DFT results

YbVO4 (ytterbium orthovanadate) [I41/amd, tetragonal], (1 1 0) slab, top layer 2 O, then YbV by DFT-r2SCAN -> specific surface energy 0.93 J m⁻²